First-principles data

r²SCAN+rVV10 shifted to the HSE06 gap run on LuAg3Cl6 (No. 148) finished: refractive index at 589 nm (across c) = 1.95, refractive index at 589 nm (along c) = 1.93
r²SCAN+rVV10 run on Ag2MgP2S6 (No. 15), at 300 K finished: median speed (heat carriers along the best direction) = 1.8 km/s, median lifetime (heat carriers along the best direction) = 12 ps